With SevenNet-0 (machine-learned potential), we obtain for Nb2Mo3 [I4/mmm] a bulk modulus of 226 GPa. Calculations on Ta6CuSn [Pm-3, cubic] with SevenNet-0 (machine-learned potential) yield a softest optical mode frequency at q = 0 (negative if unstable) of 86.91 cm⁻¹. With r2SCAN+U, we obtain for double perovskite Tb2NiMnO6 (T = 600 K) a phonon frequency below which 50% of the heat is carried of 59 cm⁻¹ and a phonon frequency below which 90% of the heat is carried of 212 cm⁻¹. Calculations on HfTa5C6 [C2/m, monoclinic] with r²SCAN yield a N(EF) including spin-orbit coupling of 0.29 per eV per atom and an E_coh (SOC) of 8.20 eV per atom. Calculations on the ZnCdSe (6.25% Zn)–MgSe heterointerface on MgSe0.6875Te0.3125(001) with HSE06 with spin–orbit coupling yield a conduction-band edge of MgSe above that of Zn0.0625Cd0.9375Se of 1.24 eV, a valence-band edge of Zn0.0625Cd0.9375Se above that of MgSe of 0.729 eV, a computed energy gap of Zn0.0625Cd0.9375Se of 1.41 eV and a computed energy gap of MgSe of 3.38 eV. With r2SCAN+rVV10 shifted to the HSE06 gap, we obtain for CuGaIBr3 [P1] a refractive index in the long-wavelength limit of 2.00, a high-frequency dielectric constant of 4.02, a n at 589 nm of 2.08, a long-wavelength refractive-index anisotropy of 0.065, a birefringence at 589 nm of 0.082 and an Abbe coefficient of 18. With r2SCAN+U, we obtain for Na2AgUCl8 [P2/m] an energy above the hull (EAH) of 47 meV atom⁻¹ and a crystal density of 3.28 g/cc. With r²SCAN, we obtain for a (001)-oriented Nb2MoRh surface [P4/mmm, tetragonal] (terminated by half a layer of Rh, with Nb beneath) an isotropic surface stress f (tensile positive) of 2.5 N/m. With r2SCAN+rVV10, we obtain for La5YP6 [C2/m] a colour parameter L* of 63, a CIELAB a* of 3, a b* of 1 and a colour coordinate C* (CIELAB) of 3. With r²SCAN, we obtain for Rb2PbO3 [Cmc21] (remark: signs depend on the cell's orientation) a r23 of 3.04 pm/V, a r42 of 2.47 pm/V, a r51 of -1.83 pm/V, a r13 of -1.42 pm/V and a r33 of -1.41 pm/V. With r²SCAN, we obtain for GdCd3 [P6_3/mmc, hexagonal] an average QTAIM atomic volume of Gd of 19.8 Å^3 and an average QTAIM atomic volume of Cd of 24.9 Å^3. Calculations on L12 CrPt3 [Pm-3m] with v2-sregTM yield an electronic density of states near the Fermi level (within about 0.4 eV) of 1.084 states/eV per atom, a spin polarization near the Fermi level of 54.19 % and a largest atomic spin magnetic moment of 2.848 Bohr magnetons. When it is measured, the ordered moment is 2.22 μB (for Cr, 300 K, ordered alloy). With r2SCAN+rVV10, we obtain for AlAs (110) on HgI2 (001) a W_sep of 0.45 J/m^2, a shortest interatomic distance across the interface of 2.53 Å and an interface dipole potential step ΔV of 0.23 eV. Calculations on MgRh3Al2 [P4/mmm, tetragonal] with r²SCAN yield an ε2 at 0.5 eV excluding the intraband (Drude) term of 18, an ε2 at 0.75 eV excluding the intraband (Drude) term of 25, an ε2 at 1 eV excluding the intraband (Drude) term of 22, an ε2 at 1.25 eV excluding the intraband (Drude) term of 21, an ε2 at 1.5 eV excluding the intraband (Drude) term of 21 and an ε2 at 2 eV excluding the intraband (Drude) term of 17. Calculations on amorphous Fe85.4B13.2Hf1.4 with r²SCAN (remark: a learned potential made the glass; this method failed its lab check) yield a vibrational thermal conductivity κ_vib (300 K) of 0.92 W/(m K). Calculations on C20H8NiS12 [P-1, triclinic] with r2SCAN+rVV10 yield a C_abs/V of a small sphere in water (400–700 nm) of 3.1 μm²/μm³ and a C_abs/V of a small sphere in water (700–1350 nm) of 2.6 μm²/μm³. Calculations on Ti3Ni3In2Ga [Amm2] with r²SCAN yield a mean bond length at the In site for 4-fold coordination of 2.592 Å. With r²SCAN, we obtain for Cu2ZnSiS4 (copper zinc silicon sulfide) [P-42_1m, tetragonal] a shear modulus of 37 GPa and an E of 98 GPa. Calculations on Li3CrO4 [P212121] with r2SCAN+U yield a K/μ of 2.08, a speed of sound (longitudinal) of 6.42 km s⁻¹, a transverse acoustic velocity of 3.47 km s⁻¹, an average acoustic velocity of 3.88 km s⁻¹, a ΘD of 525 K and a κph,min of 1.5 W/(m K). With r2SCAN+rVV10 and r2SCAN, we obtain for SrAg2SiSe3S [P1, triclinic] (remark: signs depend on the cell's orientation) a piezoelectric strain tensor component d21 of -0.6 pC/N, a piezoelectric strain tensor component d22 of -1.7 pC/N, a piezoelectric strain tensor component d23 of 3.4 pC/N, a piezoelectric strain tensor component d24 of -1.5 pC/N, a piezoelectric strain tensor component d25 of 6.2 pC/N and a piezoelectric strain tensor component d26 of 1.0 pC/N. Calculations on a (10-11)-oriented SrIr2P2 surface [P3_221, trigonal] (terminated by half a layer of SrIr, with P beneath) with r²SCAN yield a work function Φ of 3.66 eV. With CHGNet 0.3.0 (machine-learned potential), we obtain for SrAlO3 [Pm-3m] (+1.5% shear strain between [110] and [001]) a softest optical mode frequency at q = 0 (negative if unstable) of 141.8 cm⁻¹. Calculations on C14H14ClN [P-1, triclinic] with r2SCAN+rVV10 yield an average QTAIM charge of C of 0.08 e, an average QTAIM charge of H of 0.03 e, an average QTAIM charge of N of -1.29 e and an average QTAIM charge of Cl of -0.24 e. Calculations on AgMgZn2Se4 [I-42m, tetragonal] with r2SCAN+rVV10 yield a phonon free energy Fph(50 K) of 26 meV atom⁻¹, a phonon free energy Fph(100 K) of 20 meV atom⁻¹, a phonon free energy Fph(200 K) of -4 meV atom⁻¹, a phonon free energy Fph(298 K) of -39 meV atom⁻¹, a phonon free energy Fph(600 K) of -189 meV atom⁻¹ and a phonon free energy Fph(1000 K) of -449 meV atom⁻¹.